* CdZnSb2 in P212121: r2SCAN+rVV10 unit-cell volume 422.4 Å³, number of formula units Z 4
* Al3PAsSb in P3m1, trigonal: r2SCAN volume of the unit cell 289.5 Å³, number of formula units Z 2, volume per atom 24.12 Å³
* NiCu10ZnGe4 in P21/m, monoclinic: HSE06 unit cell volume (32 atoms) 408.3 Å³
* InGaV2O6 in C2/m, monoclinic: r2SCAN+U unit-cell volume 912.8 Å³, number of formula units Z 8, volume per atom 11.41 Å³
* LiZn2GaS4 in I-42m, tetragonal: MACE-MPA-0 (machine-learned potential) unit cell volume 325.3 Å³, number of atoms in the cell 16, volume per atom 20.33 Å³
* Ti13Ir8Sn3O3 in R-3m: r2SCAN cell volume V (hexagonal axes, Z = 3) 1221 Å³
* TiW7 in Im-3m, cubic: MACE-MPA-0 (machine-learned potential) volume of the conventional unit cell 256.2 Å³, number of formula units Z 2, volume per atom 16.01 Å³
* CrBrCl2 in C2/m: r2SCAN+rVV10 unit-cell volume 377.6 Å³, number of formula units Z 4
* RbAuS2O8 in P-1, triclinic: r2SCAN cell volume 178.0 Å³, number of atoms in the cell 12
* Y3Ru2In in P4/mmm, tetragonal: r2SCAN unit-cell volume (6 atoms) 131.4 Å³
* GeNb3C3Sn in Amm2, orthorhombic: LDA unit cell volume (Z = 2) 257.7 Å³
* HfSiC2 in P63mc, hexagonal: LDA unit-cell volume 101.7 Å³, number of atoms in the cell 8
* Be3La2As3P in Amm2, orthorhombic: PBE cell volume V 429.1 Å³, number of atoms in the cell 18
* Ba4MnCuSi6 in Fmm2, orthorhombic: PBEsol (remark: not the ground state) volume of the unit cell 1185 Å³, number of atoms in the cell 48, volume per atom 24.69 Å³
* V5Sn in Cmmm, orthorhombic: PBEsol volume of the conventional unit cell 169.7 Å³, number of atoms in the cell 12, volume per atom 14.14 Å³
* B11 ZrAg in P4/nmm: EAM (force field) (remark: doubtful: it relaxed to a cell whose proportions differ from the given one's by over 8%) cell volume 81.41 Å³, number of atoms in the cell 4
* Nb3W5 in I-4m2: PBEsol unit-cell volume (16 atoms) 259.8 Å³
* LiAlSi2N4 in Pc: HSE06 volume of the unit cell 154.6 Å³, number of atoms in the cell 16
* SbGaAl2N4 in Pm, monoclinic: PBEsol conventional cell volume (Z = 1) 99.46 Å³
* TiAgF6 in P-1, triclinic: MACE-MPA-0 (machine-learned potential) unit cell volume (Z = 1) 130.0 Å³
* BaRuZn2Ge in P4/mmm: r2SCAN unit cell volume (5 atoms) 113.6 Å³, volume per atom 22.72 Å³
* AgPbF8 in P-1, triclinic: HSE06 cell volume V 166.0 Å³, number of atoms in the cell 10
* CoCuSi2 in Pmn21, orthorhombic: PET-OMat-S (machine-learned potential) (remark: doubtful: it relaxed to a cell whose proportions differ from the given one's by over 8%) volume of the unit cell 100.0 Å³, number of atoms in the cell 8, volume per atom 12.50 Å³
* ScNiAs in F-43m, cubic: PBEsol volume of the unit cell 191.1 Å³, number of atoms in the cell 12